We ran PET-MAD-S 1.6 (machine-learned potential) on TiB (Pnma) and found that its unit cell volume (8 atoms) is 85.12 Å³.